Simulation summary

Task: estimate the DFT-PBE result for Na₃CuGe₄ (space group Pmmn).
Answer: mass per unit volume 3.68 g/cm^3 and cohesion energy 2.84 eV per atom

Task: estimate the DFT (r2SCAN) result for K₂CdI₄ (space group P2₁).
Answer: atomic volume 44 Å³ per atom